Calculated properties

Calculations on Li2AlRhO4 in P2/m with hybrid DFT (HSE06) yield a unit-cell volume of 69.37 Å³ and a number of formula units Z of 1. Calculations on Cu3Au-type NiPt<sub>3</sub> with AM05 yield a unit-cell volume (Z = 1) of 55.51 Å³. Calculations on SrZn2P2 in I4/mmm with SevenNet-0 (machine-learned potential) yield a unit-cell volume (10 atoms) of 202.5 Å³. With DFT (r2SCAN), we obtain for ScRh2In in P63/mmc a unit-cell volume of 142.7 Å³ and a number of formula units Z of 2. With r²SCAN+rVV10, we obtain for triclinic In<sub>24</sub>CrSi<sub>11</sub>S<sub>36</sub> in P1 a unit-cell volume (Z = 1) of 1791 Å³. With hybrid DFT (HSE06), we obtain for monoclinic MnRh<sub>2</sub> in C2/m (remark: not the ground state) a unit-cell volume of 169.6 Å³ and a number of atoms in the cell of 12. With PBEsol+D3(BJ), we obtain for orthorhombic Ba<sub>2</sub>In<sub>2</sub>O<sub>5</sub> a unit-cell volume of 602.3 Å³, a number of atoms in the cell of 36 and a volume per atom of 16.73 Å³. With DFT (r2SCAN), we obtain for trigonal NbMo<sub>3</sub>Fe<sub>8</sub> in P3m1 a unit-cell volume of 158.9 Å³, a number of formula units Z of 1 and a volume per atom of 13.24 Å³. Calculations on palmierite-type Ba3Nb2O8 in R-3m with SevenNet-0 (machine-learned potential) yield a unit-cell volume (hexagonal axes, 39 atoms) of 711.4 Å³ and a volume per atom of 18.24 Å³. Calculations on tetragonal SrCo<sub>2</sub>As<sub>2</sub> in I4/mmm with DFT-PBE yield a unit-cell volume (Z = 2) of 184.5 Å³ and a volume per atom of 18.45 Å³. With DFT-PBEsol, we obtain for tetragonal Ti<sub>4</sub>CN in I-4m2 a unit-cell volume of 152.7 Å³, a number of formula units Z of 2 and a volume per atom of 12.72 Å³. Calculations on trigonal Ba<sub>2</sub>NiLi<sub>3</sub>Si<sub>2</sub> in P3m1 with SG4 yield a unit-cell volume of 173.7 Å³ and a number of formula units Z of 1. Calculations on trigonal HfW<sub>3</sub>Se<sub>7</sub>Te in P3m1 with rVV10 yield a unit-cell volume (Z = 1) of 275.5 Å³ and a volume per atom of 22.96 Å³. Calculations on triclinic CsRb<sub>3</sub>Cd<sub>4</sub>O<sub>2</sub>Se<sub>4</sub> in P1 with DFT-PBEsol yield a unit-cell volume of 380.9 Å³ and a number of formula units Z of 1. Calculations on rhombohedral MoTeO<sub>6</sub> in R-3 with DFT (r2SCAN) yield a unit-cell volume (hexagonal axes, 24 atoms) of 289.4 Å³. Calculations on marcasite CrSb<sub>2</sub> with PBE+D3 (remark: D3 may have made this false) yield a unit-cell volume of 132.4 Å³ and a number of atoms in the cell of 6. With PET-OMat-S (machine-learned potential), we obtain for trigonal Fe<sub>3</sub>CoPd<sub>2</sub> in P3m1 a unit-cell volume (6 atoms) of 78.05 Å³. Calculations on tetragonal BaVMnP<sub>2</sub> in I-4m2 with DFT-PBEsol (remark: doubtful) yield a unit-cell volume of 185.9 Å³, a number of atoms in the cell of 10 and a volume per atom of 18.59 Å³. Calculations on tetragonal Tl<sub>2</sub>PbSnF<sub>6</sub> in P4/mmm with SevenNet-0 (machine-learned potential) yield a unit-cell volume (Z = 1) of 218.2 Å³. Calculations on tetragonal BaMgGa in P4/nmm with PET-OMAD-S (machine-learned potential) yield a unit-cell volume of 176.8 Å³ and a number of formula units Z of 2. With r²SCAN+U, we obtain for monoclinic LiNd<sub>3</sub>YbNiO<sub>8</sub> in C2 a unit-cell volume (28 atoms) of 368.8 Å³. With DFT (r2SCAN), we obtain for tetragonal Na<sub>2</sub>CoSn<sub>5</sub> in I-42d a unit-cell volume (Z = 4) of 858.6 Å³. With AM05, we obtain for TaAg in P4/mmm a unit-cell volume (Z = 1) of 33.60 Å³ and a volume per atom of 16.80 Å³. Calculations on trigonal Ra<sub>3</sub>Hf<sub>8</sub>N<sub>12</sub> in P321 with DFT (r2SCAN) yield a unit-cell volume (23 atoms) of 350.1 Å³.